Calculated properties

ScSbSe3, nanosheet, under an in-plane biaxial strain of +0.8% | PBEsol (remark: without LO-TO splitting) | maximum zone-center phonon frequency (no LO-TO splitting) 270 cm^-1